DFT results

r2SCAN with HSE06 band edges gives a vacancy on the N sublattice in InGa₂N₃ in #36 (lattice site 4a (0 0.19 0.59), host decomposition products as atomic reservoirs) a formation energy with Fermi level in mid gap of 1.39 eV.

HSE06 predicts that SrWN3 in P21/c has a calculated least direct gap of 2.01 eV and a calculated band gap with spin-orbit coupling of 1.71 eV.